With DFT (r2SCAN), we obtain for v$_{\mathrm{Si}}^{0}$ in calcium lanthanum zinc silicide Ca$_2$LaZn$_4$Si$_4$ (space group Immm) (under Si-rich conditions, 4i site with fractional coordinates 0, 0, 0.31) a defect formation energy (no ionic relaxation) of 1.60 eV.
With DFT (r2SCAN), we obtain for v$_{\mathrm{Ir}}^{0}$ in L10 NbIr (Ir-rich) a defect formation energy (no ionic relaxation) of 3.45 eV and a ΔM$_{net}$ of 0.0 μ_B.
Calculations on v$_{\mathrm{S}}^{0}$ in In2 S2 Se1 (space group I4$_1$md) (S-rich) with r²SCAN+rVV10 yield a defect formation energy (no ionic relaxation) of 2.98 eV and a ΔM$_{net}$ of 0.0 μ_B.
Calculations on a neutral O vacancy in Zn2Ge3O8 (space group C2/m) (site 4i at 0.1 0 0.37, O-rich) with DFT (r2SCAN) yield a defect formation energy (no ionic relaxation) of 5.00 eV and a ΔM$_{net}$ of 0.0 μ_B.
With r²SCAN+rVV10, we obtain for v$_{\mathrm{Yb}}^{0}$ in Cl1 O1 Yb1 (space group R$\bar{3}$m) (Yb-rich) a defect formation energy (no ionic relaxation) of 13.79 eV and a ΔM$_{net}$ of 0.0 μ_B.
With DFT (r2SCAN), we obtain for v$_{\mathrm{Si}}^{0}$ in yttrium platinum silicide Y$_2$PtSi$_3$ (space group P6/mmm) (Si-rich) a defect formation energy (no ionic relaxation) of 2.58 eV and a ΔM$_{net}$ of 0.0 μ_B.
Calculations on v$_{\mathrm{S}}^{0}$ in rhodium indium sulfide Rh$_3$In$_2$S$_2$ (space group R$\bar{3}$m) (S-rich) with DFT (r2SCAN) yield a defect formation energy (no ionic relaxation) of 3.11 eV and a ΔM$_{net}$ of 0.0 μ_B.
With r²SCAN+U, we obtain for a neutral O vacancy in GdNiO3 (space group Pnma) (site 8d at 0.2 0.55 0.7, O-rich) a defect formation energy (no ionic relaxation) of 3.06 eV.
With r²SCAN+rVV10, we obtain for a neutral S vacancy in GeSb4S7 (space group P21/m) (site 2e at 0.01 0.25 0.61, S-rich) a defect formation energy (no ionic relaxation) of 2.05 eV and a ΔM$_{net}$ of 0.0 μ_B.
With DFT (r2SCAN), we obtain for a neutral Si vacancy in LaScSi (space group I4/mmm) (Si-rich) a defect formation energy (no ionic relaxation) of 3.08 eV and a ΔM$_{net}$ of 1.2 μ_B.
Calculations on v$_{\mathrm{Sc}}^{0}$ in S1 Sb1 Sc2 (space group Pnma) (Wyckoff position 4c at (0.16, 0.25, 0.24), Sc-rich limit) with DFT (r2SCAN) yield a defect formation energy (no ionic relaxation) of 2.36 eV and a ΔM$_{net}$ of 0.0 μ_B.
Calculations on v$_{\mathrm{Cu}}^{0}$ in Ba4 C1 Ca1 Cu2 O9 (space group Amm2) (Cu-rich growth, Wyckoff site 2b at x = 0.5, y = 0, z = 0.27) with DFT (r2SCAN) yield a defect formation energy (no ionic relaxation) of 2.54 eV.
Calculations on v$_{\mathrm{Ir}}^{0}$ in Hf$_4$FeIr$_3$ intermetallic (space group I4/mmm) (4e site (0, 0, 0.25), under Ir-rich conditions) with DFT (r2SCAN) yield a defect formation energy (no ionic relaxation) of 1.80 eV and a ΔM$_{net}$ of -0.9 μ_B.
Calculations on v$_{\mathrm{Mn}}^{0}$ in La4 Mn1 O1 Se6 (space group P6$_3$mc) (Mn-rich) with DFT (r2SCAN) yield a defect formation energy (no ionic relaxation) of 3.09 eV and a ΔM$_{net}$ of 5 μ_B.
Calculations on v$_{\mathrm{Se}}^{0}$ in Mo1 S1 Se1 (space group P$\bar{6}$m2) (Se-rich) with r²SCAN+rVV10 yield a defect formation energy (no ionic relaxation) of 2.96 eV and a ΔM$_{net}$ of 0.0 μ_B.
Calculations on v$_{\mathrm{Zn}}^{0}$ in Cu3Au-type Pt$_3$Zn (Zn-rich) with DFT (r2SCAN) yield a defect formation energy (no ionic relaxation) of 2.16 eV and a ΔM$_{net}$ of 0.0 μ_B.